Computed values

In the lab, K2B6O10 (phase not stated) shows a heat capacity of 261.92 J/(mol K) (single crystal, 298.15 K, from enthalpy measurements). With a learned potential, harmonic, at constant volume, on a structure that the potential relaxed and DFT didn't, we obtain for potassium triborate (KB3O5) (space group #15) a harmonic vibrational heat capacity at T = 298 K using a machine-learning force field (MLFF) of 121.5 J/(mol K). Calculations on TlSe-type thallium indium ditelluride (TlInTe2) (space group #140) with PBEsol yield a S_298.15 of 215.44 J/(mol K).